Calculations on trigonal Ga2AlNAs2 (No. 156) with SevenNet-0 (machine-learned potential) yield a volume of the conventional unit cell of 235.8 Å³ and a number of atoms in the cell of 12.

With DFT (PBEsol), we obtain for SrNiO2 (Cmcm) a unit cell volume (Z = 4) of 207.3 Å³ and a volume per atom of 12.96 Å³.

With PET-OMAD-S (machine-learned potential), we obtain for tetragonal GaAlN2 (No. 123) a unit-cell volume of 35.51 Å³, a number of formula units Z of 1 and a volume per atom of 8.876 Å³.

With r2SCAN+U, we obtain for monoclinic Na2NiTiO4 (No. 13) a unit cell volume of 167.2 Å³, a number of formula units Z of 2 and a volume per atom of 10.45 Å³.

Calculations on monoclinic Ag5Sn (No. 5) with DFT (r2SCAN) yield a cell volume V (12 atoms) of 218.9 Å³.

Calculations on trigonal CoAl5Te3O18 (No. 150) with DFT (r2SCAN) yield a cell volume (27 atoms) of 256.5 Å³.

Calculations on trigonal magnesium dibromide (MgBr2) (No. 164) with LAK yield a unit cell volume of 81.60 Å³ and a number of atoms in the cell of 3.

Calculations on hexagonal MgAg5 (No. 189) with DFT (r2SCAN) yield a volume of the conventional unit cell of 104.5 Å³, a number of atoms in the cell of 6 and a volume per atom of 17.41 Å³.

With PBE+D3(BJ), we obtain for rhombohedral As8Te9 (No. 166) a unit-cell volume (hexagonal axes) of 1332 Å³, a number of formula units Z of 3 and a volume per atom of 26.13 Å³.

With PW91, we obtain for Sr3ZrHf2O9 (Cmmm) a conventional cell volume of 431.1 Å³ and a number of atoms in the cell of 30.

With DFT (r2SCAN), we obtain for cubic ZrTiRh2 (No. 225) a volume of the conventional unit cell of 260.6 Å³ and a number of formula units Z of 4.

With r2SCAN+rVV10, we obtain for trigonal SrMg2N2 (No. 164) a unit cell volume (5 atoms) of 71.15 Å³.

Calculations on SrZn15S16 (P21) with r2SCANh yield a unit cell volume of 1304 Å³, a number of formula units Z of 2 and a volume per atom of 20.37 Å³.

Calculations on monoclinic La3Cu2Zn4 (No. 12) with hybrid DFT (HSE06) yield a volume of the conventional unit cell of 403.6 Å³ and a number of formula units Z of 2.

Calculations on tetragonal Zr4MoSi3 (No. 140) with DFT (PBEsol) yield a unit cell volume of 566.4 Å³ and a number of atoms in the cell of 32.

Calculations on trigonal Ag2CuSn (No. 156) with DFT (LDA) yield a volume of the unit cell (12 atoms) of 203.3 Å³.

With DFT (LDA), we obtain for hexagonal WReS4 (No. 187) a unit-cell volume (Z = 1) of 100.7 Å³ and a volume per atom of 16.79 Å³.

Calculations on rhombohedral Zn5Se3Te2 (No. 160) with DFT (r2SCAN) yield a volume of the conventional unit cell (hexagonal axes, 30 atoms) of 751.0 Å³ and a volume per atom of 25.03 Å³.

Calculations on Mg2RuGa (Imm2) with DFT (r2SCAN) yield a cell volume (8 atoms) of 127.7 Å³.

With DFT (r2SCAN), we obtain for BiScO3 (I4/mcm) a unit cell volume of 259.8 Å³ and a number of atoms in the cell of 20.

Calculations on cubic KSrNbPO6 (No. 216) with DFT (PBEsol) yield a cell volume (Z = 4) of 429.4 Å³.

With Stillinger-Weber (force field), we obtain for orthorhombic Cd2HgZnSe4 (No. 38) a conventional cell volume of 423.8 Å³ and a number of atoms in the cell of 16.

With DFT (PBEsol), we obtain for CuCo3 (P-6m2) a unit cell volume of 42.45 Å³, a number of formula units Z of 1 and a volume per atom of 10.61 Å³.

Calculations on rock-salt TiN (Fm-3m) with DFT (PBE) yield a volume of the conventional unit cell of 76.82 Å³, a number of formula units Z of 4 and a volume per atom of 9.602 Å³.